{"formula": "CaPdGaGe", "sg": "R3m", "xc": "PET-MAD-S 1.6 (machine-learned potential)", "bulk modulus K [GPa]": 70}
{"formula": "Si6GeSn5", "sg": "P3m1", "xc": "PET-MAD-S 1.6 (machine-learned potential)", "bulk modulus K [GPa]": 61}
{"formula": "cubic perovskite NaSbO3", "xc": "DFT (r2SCAN)", "bulk modulus K [GPa]": 182}
{"formula": "MgAs2Te4", "sg": "R-3m", "xc": "r2SCAN+rVV10", "bulk modulus K [GPa]": 36}
{"formula": "Al3AsSe3", "sg": "R3m", "xc": "r2SCAN+rVV10", "bulk modulus K [GPa]": 55}
{"formula": "Na4UMo4O16", "sg": "I41/a", "xc": "r2SCAN+U", "bulk modulus K [GPa]": 47}
{"formula": "MoPt2Ni", "sg": "P4/mmm", "xc": "SevenNet-l3i5 (machine-learned potential)", "bulk modulus K [GPa]": 202}
{"formula": "marcasite-type OsSb2", "xc": "DFT (r2SCAN)", "bulk modulus K [GPa]": 139}
{"formula": "paraelectric SbSI", "xc": "HSEsol", "bulk modulus K [GPa]": 17}
{"formula": "Cd2Zn5Se7", "sg": "R3m", "xc": "DFT-PBEsol", "bulk modulus K [GPa]": 60}
{"formula": "TiTaCrIr", "sg": "F-43m", "xc": "DFT (r2SCAN)", "bulk modulus K [GPa]": 245}
{"formula": "AlN", "sg": "F-43m", "xc": "DFT (r2SCAN)", "bulk modulus K [GPa]": 210, "experimental value": "AlN (P63mc): bulk modulus = 205 GPa"}
{"formula": "TiCuSi", "sg": "Pnma", "xc": "DFT (r2SCAN)", "bulk modulus K [GPa]": 161}
{"formula": "PtRuNi2Al4", "sg": "Amm2", "xc": "MACE-MPA-0 (machine-learned potential)", "bulk modulus K [GPa]": 183}
{"formula": "Sr2AsI", "sg": "R-3m", "xc": "PET-OMat-S (machine-learned potential)", "bulk modulus K [GPa]": 25}
{"formula": "Y6Zn23", "sg": "Fm-3m", "xc": "DFT (r2SCAN)", "bulk modulus K [GPa]": 84}
{"formula": "Ba5Ag4Zn", "sg": "P4/mmm", "xc": "DFT (r2SCAN)", "bulk modulus K [GPa]": 25}
{"formula": "Hg2Te", "sg": "P-3m1", "xc": "DFT (r2SCAN)", "bulk modulus K [GPa]": 45}
{"formula": "CaYCu2", "sg": "Amm2", "xc": "DFT (r2SCAN)", "bulk modulus K [GPa]": 52}
{"formula": "LuScCr4Si4", "sg": "C2/m", "xc": "DFT (r2SCAN)", "bulk modulus K [GPa]": 105}
{"formula": "Y3Pd4Ge4", "sg": "Immm", "xc": "DFT (r2SCAN)", "bulk modulus K [GPa]": 121}
{"formula": "C20H32CdN4O6S2", "sg": "P-1", "xc": "r2SCAN+rVV10", "bulk modulus K [GPa]": 16}
{"formula": "Ti5Cr4", "sg": "P-3m1", "xc": "DFT (r2SCAN)", "bulk modulus K [GPa]": 98}
{"formula": "LuMoO4Cl", "sg": "P-1", "xc": "DFT (r2SCAN)", "bulk modulus K [GPa]": 74}